## S2Sc2Te (Fddd), temperature: 300
r2SCAN results
lattice thermal conductivity in its best direction at 300 K by the Boltzmann equation in r2SCAN: 4.91 W/(m K)
mean lattice thermal conductivity with one isotope of each element at 300 K by the Boltzmann equation in r2SCAN: 4.40 W/(m K)
share of the heat-carrying phonons' scattering that is by four-phonon collisions in r2SCAN at 300 K: 3.99 %
free path beyond which half of the heat is carried at 300 K by the Boltzmann equation in r2SCAN: 56.5 nm
lattice thermal conductivity along a at 300 K by the Boltzmann equation in r2SCAN: 4.91 W/(m K)
lattice thermal conductivity along b at 300 K by the Boltzmann equation in r2SCAN: 4.78 W/(m K)

## HfTi2Rh5 (Pbam)
r2SCAN results
reflectance (450 nm): 59 %
reflectance (550 nm): 56 %
reflectance (633 nm): 58 %
reflectance (650 nm): 58 %

## CoFeP2 (Pmc2_1)
r2SCAN results
electrons per atom (filled shells, Fe 3d): 7.1
band centre from the Fermi level (filled shells, Fe 3d): -2.47 eV
electrons per atom (filled shells, Co 3d): 8.0
band centre from the Fermi level (filled shells, Co 3d): -2.69 eV
electrons per atom (filled shells, P 3p): 3.5
band centre from the Fermi level (filled shells, P 3p): -5.44 eV

## HfLi4Mn3S8 (R-3m)
r2SCAN results
states at the Fermi level per eV per atom of its element (Mn 3d): 0.56
states at the Fermi level per eV per atom of its element (Hf 5d): 0.15
states at the Fermi level per eV per atom of its element (S 3p): 0.38